Q: What does HSE06 give for CaLaGaSi (Amm2)?
A: The unit cell volume (Z = 2) is 208.7 Å³ and the volume per atom is 26.09 Å³.

Q: What does PBEsol give for Hf$_2$VNbN$_4$ (P3m1)?
A: The cell volume V (Z = 1) is 83.47 Å³ and the volume per atom is 10.43 Å³.

Task: estimate the OFR2 result for Ti$_2$Au (I4/mmm).
Answer: volume of the conventional unit cell 100.2 Å³, number of atoms in the cell 6 and volume per atom 16.71 Å³

Task: estimate the LDA result for NiC6 (P6/mmm).
Answer: volume of the unit cell 55.47 Å³ and number of formula units Z 1

Q: What does PBEsol give for NbZr$_3$N$_4$ (Pmmm)?
A: The unit cell volume (Z = 1) is 91.62 Å³.

Task: estimate the MEAM (force field) result for MnFe2Ni3 (C2/m).
Answer: volume of the conventional unit cell (24 atoms) 277.6 Å³

Task: estimate the PW91 result for SnGe (P6$_3$/mmc).
Answer: cell volume (4 atoms) 100.1 Å³ and volume per atom 25.04 Å³

Task: estimate the PBEsol result for Pt2CuIn (P4/mmm).
Answer: volume of the unit cell (Z = 1) 60.71 Å³ and volume per atom 15.18 Å³